rhombohedral Sr<sub>2</sub>CaAg<sub>9</sub> [R-3m] / r2SCAN meta-GGA / imaginary part of the interband dielectric function at 3 eV 2.3 / imaginary part of the interband dielectric function at 5 eV 4.1
Ca2AuZnSn2 [P-6m2, no. 187] / r2SCAN meta-GGA / principal component of the electric field gradient at the calcium site 0.50 ×10²¹ V/m² / η<sub>Q</sub>(Ca) 0.00 / absolute value of eQV_zz/h at the calcium nucleus 0.497 MHz / highest-frequency Ca NQR line 0.106 MHz / principal component of the electric field gradient at the zinc site 7.22 ×10²¹ V/m² / η<sub>Q</sub>(Zn) 0.00